[MACE-MPA-0 (machine-learned potential)] TaNb3Ru6 (Amm2): unit-cell volume = 318.0 Å³, number of formula units Z = 2
[r2SCAN] ScHf2Sn (Cmcm): unit-cell volume = 373.6 Å³, number of atoms in the cell = 16, volume per atom = 23.35 Å³
[PBEsol] Cu2NiWO6 (R3): unit-cell volume (hexagonal axes, Z = 3) = 304.5 Å³
[PBE+U] orthorhombic Na2CrO4: unit-cell volume (28 atoms) = 402.1 Å³